Simulation summary

| crystal | space group | functional | volume of the unit cell (32 atoms) [Å³] | volume per atom [Å³] |
|---|---|---|---|---|
| FePtPd₆ | #63 | PET-OMat-S (machine-learned potential) | 479.7 | 14.99 |